First-principles data

compound & symmetry & case & functional & substitution energy E$_{sub}$ [eV] \\
\hline
SnCoTi & Pnma & Zn-on-Sn substitution, on 1 of 8 sublattice sites & PET-OMAD-S (machine-learned potential) & 0.9 \\
L12 Al$_3$Ti & Pm$\bar{3}$m & Pt-on-Al substitution, on 1 of 24 sublattice sites & HSE06 & -2.9 \\